Crystal  Space group  Theory  Calculated VBM–CBM gap [eV]
lanthanum pentaphosphide  P2₁/m  HSE06  0.5